{"formula": "Ti2GaC MAX phase", "sg": "P63/mmc", "xc": "PBE", "unit cell volume (Z = 2) [Å³]": 110.5}
{"formula": "PtRu", "sg": "Pmma", "xc": "r2SCAN+rVV10", "cell volume (4 atoms) [Å³]": 57.43}
{"formula": "SnCd2SSe2", "sg": "P-3m1", "xc": "r2SCAN", "cell volume V [Å³]": 140.9, "number of atoms in the cell": 6, "volume per atom [Å³]": 23.48}
{"formula": "PbBeC2O6", "sg": "C2", "xc": "HSE06", "unit cell volume [Å³]": 259.2, "number of atoms in the cell": 20}
{"formula": "PdBaSe", "sg": "Cmcm", "xc": "HSE06", "conventional cell volume (12 atoms) [Å³]": 307.4}
{"formula": "MoTi", "sg": "C2/m", "xc": "PBEsol", "volume of the conventional unit cell (12 atoms) [Å³]": 186.1}
{"formula": "In4Ag3LiBa2", "sg": "P-4m2", "xc": "PBEsol", "unit cell volume [Å³]": 260.2, "number of atoms in the cell": 10}
{"formula": "SrAg3Ga2", "sg": "P6/mmm", "xc": "optB86b-vdW", "cell volume V [Å³]": 124.7, "number of formula units Z": 1}
{"formula": "Cd2GeS4", "sg": "I-4", "xc": "LDA", "conventional cell volume (Z = 2) [Å³]": 309.9, "volume per atom [Å³]": 22.13}
{"formula": "NbZrSi", "sg": "Ima2", "xc": "WC", "unit cell volume (Z = 4) [Å³]": 208.1}
{"formula": "LuCu3Fe4O12", "sg": "Im-3", "xc": "r2SCAN+U", "volume of the unit cell [Å³]": 397.6, "number of formula units Z": 2, "volume per atom [Å³]": 9.940}
{"formula": "Cr2S3", "sg": "Pbcn", "xc": "r2SCAN+rVV10", "cell volume V [Å³]": 329.0, "number of atoms in the cell": 20}
{"formula": "In6PAs5", "sg": "Pm", "xc": "PET-MAD-S 1.6 (machine-learned potential)", "unit cell volume (Z = 1) [Å³]": 335.3, "volume per atom [Å³]": 27.94}
{"formula": "ordered AlP0.5As0.5", "sg": "R-3m", "xc": "PET-OMAD-S (machine-learned potential)", "volume of the conventional unit cell (hexagonal axes, 24 atoms) [Å³]": 406.4}
{"formula": "InCuIrHf", "sg": "F-43m", "xc": "HSE06", "volume of the conventional unit cell (Z = 4) [Å³]": 268.3}
{"formula": "MnFe2", "sg": "P-3m1", "xc": "PET-OMat-S (machine-learned potential)", "unit cell volume (Z = 1) [Å³]": 33.49}
{"formula": "TlPt2Hf2Sb", "sg": "I-42d", "xc": "PET-OMAD-S (machine-learned potential)", "unit cell volume (Z = 4) [Å³]": 507.1, "volume per atom [Å³]": 21.13}
{"formula": "NiBi2Ba2Te2O12", "sg": "R-3", "xc": "r2SCAN", "unit-cell volume (hexagonal axes, 57 atoms) [Å³]": 773.3, "volume per atom [Å³]": 13.57}
{"formula": "BaHgPb", "sg": "P-3m1", "xc": "r2SCAN", "unit cell volume (6 atoms) [Å³]": 210.4}
{"formula": "Cr2Sr3O6", "sg": "I4/mmm", "xc": "HSE06", "unit-cell volume (Z = 2) [Å³]": 299.6, "volume per atom [Å³]": 13.62}
{"formula": "Sn2RhMgBa2", "sg": "P4/nmm", "xc": "r2SCAN", "unit-cell volume [Å³]": 373.6, "number of atoms in the cell": 12}
{"formula": "Al3CuPtIr", "sg": "P4mm", "xc": "PBEsol", "unit cell volume [Å³]": 81.55, "number of atoms in the cell": 6}
{"formula": "CdHOF", "sg": "Pmn2_1", "xc": "rMS-RPBEl", "unit cell volume [Å³]": 98.04, "number of atoms in the cell": 8, "volume per atom [Å³]": 12.25}
{"formula": "B4C3", "sg": "R-3m", "xc": "revPBE", "unit-cell volume (hexagonal axes, Z = 3) [Å³]": 136.3}
{"formula": "In4PtIrSr2", "sg": "Amm2", "xc": "vdW-DF2", "volume of the unit cell [Å³]": 436.8, "number of formula units Z": 2}
{"formula": "LaSi2TaO8", "sg": "I-4m2", "xc": "PBE", "cell volume [Å³]": 289.7, "number of atoms in the cell": 24}
{"formula": "ScGaAlN3", "sg": "P3m1", "xc": "MACE-MPA-0 (machine-learned potential)", "unit cell volume (6 atoms) [Å³]": 59.63, "volume per atom [Å³]": 9.939}
{"formula": "Ti4CaO9", "sg": "P4/n", "xc": "r2SCAN+rVV10", "volume of the unit cell [Å³]": 325.4, "number of formula units Z": 2}
{"formula": "NbTaAg2O6", "sg": "R3", "xc": "RPBE", "volume of the unit cell (hexagonal axes) [Å³]": 388.8, "number of formula units Z": 3}
{"formula": "ScInGa2O6", "sg": "R3", "xc": "PBEsol", "volume of the conventional unit cell (hexagonal axes) [Å³]": 326.2, "number of atoms in the cell": 30}
{"formula": "TaTi2Si3", "sg": "P2/m", "xc": "r2SCAN+SOC", "unit cell volume [Å³]": 89.31, "number of atoms in the cell": 6}
{"formula": "Ta3ZrN6", "sg": "P2_1/m", "xc": "r2SCAN", "unit-cell volume [Å³]": 205.0, "number of atoms in the cell": 20}